Hf₂TaIr (space group P4/mmm, No. 123); HSE06; unit-cell volume: 74.60 Å³; number of atoms in the cell: 4
Sr₄Te₃S (space group Pm-3m, No. 221); r2SCAN; unit-cell volume: 283.9 Å³; number of atoms in the cell: 8
Cu₂TlAlOSe₃ (space group P1, No. 1); r2SCAN+D3(BJ)-ATM; unit-cell volume: 161.0 Å³; number of formula units Z: 1
TiTaMo₂ (space group Fm-3m, No. 225); PBEsol; unit-cell volume (Z = 4): 253.3 Å³
Fe₄Au₂Ge₂Si₅ (space group C2/m, No. 12); PBE; unit-cell volume (26 atoms): 373.1 Å³
Ta₆SnSi (space group Pm-3, No. 200); r2SCAN; unit-cell volume: 140.6 Å³; number of formula units Z: 1
ScCd3 (space group P63/mmc); SevenNet-l3i5 (machine-learned potential); unit-cell volume: 174.5 Å³; number of atoms in the cell: 8
TiPd₇ (space group I4/mmm, No. 139); MEAM (force field); unit-cell volume (16 atoms): 236.9 Å³